HfSr₂O₄ (space group P4₂/ncm, No. 138), point defect Rb_Sr | the study of a defect (r²SCAN, along one configuration coordinate) | width of the defect's emission band at half its height, at 300 K 0.72 eV | defect's Huang-Rhys factor 29.5